Computed values

- tetragonal Cr3Fe2N in No. 92: r²SCAN energy above the convex hull 238 meV/atom, atomization energy per atom 4.15 eV per atom, DOS(EF) 0.72 per eV per atom, band-structure Sommerfeld coefficient γ_band 10.14 mJ/(mol K²), D_calc 7.02 g/cm^3
- YZn8 in I4/mmm: r²SCAN energy above the convex hull 173 meV/atom, atomization energy per atom 1.88 eV per atom, DOS(EF) 0.29 per eV per atom, band-structure Sommerfeld coefficient γ_band 6.21 mJ/(mol K²), D_calc 7.01 g/cm^3
- monoclinic Zn3HfPN5 in No. 8: PET-MAD, harmonic, on a structure that the potential relaxed and DFT didn't first phononic band gap edge ratio from a machine-learned interatomic potential (upper/lower, 1 when there is no gap) 1.03, EZP (ML potential) 76.5 meV/atom, vibrational entropy at 298 K from a machine-learning potential 181 J/(mol K)
- rhombohedral SrAg4As2 in No. 166: r²SCAN energy above the convex hull 24 meV/atom, atomization energy per atom 3.10 eV per atom, DOS(EF) 0.08 per eV per atom, band-structure Sommerfeld coefficient γ_band 1.33 mJ/(mol K²), D_calc 7.56 g/cm^3
- monoclinic Ca5GaBi6 in No. 12: r2SCAN+rVV10 energy above the convex hull 105 meV/atom, atomization energy per atom 3.15 eV per atom, DOS(EF) 0.43 per eV per atom, band-structure Sommerfeld coefficient γ_band 12.2 mJ/(mol K²), D_calc 7.19 g/cm^3, SOC-corrected formation energy -0.692 eV per atom
- monoclinic Au2ZnAl in No. 12: r²SCAN energy above the convex hull 60 meV/atom, atomization energy per atom 3.24 eV per atom, DOS(EF) 0.22 per eV per atom, band-structure Sommerfeld coefficient γ_band 2.12 mJ/(mol K²), D_calc 12.77 g/cm^3, SOC-corrected formation energy -0.279 eV per atom
- ZrW5Mo6 in Immm: r²SCAN energy above the convex hull 19 meV/atom, atomization energy per atom 6.63 eV per atom, DOS(EF) 0.42 per eV per atom, band-structure Sommerfeld coefficient γ_band 12.0 mJ/(mol K²), D_calc 13.62 g/cm^3, SOC-corrected formation energy -0.012 eV per atom
- tetragonal HfTi4N4 in No. 87: r²SCAN energy above the convex hull 47 meV/atom, atomization energy per atom 6.68 eV per atom, DOS(EF) 0.48 per eV per atom, band-structure Sommerfeld coefficient γ_band 10.17 mJ/(mol K²), D_calc 7.18 g/cm^3, SOC-corrected formation energy -1.765 eV per atom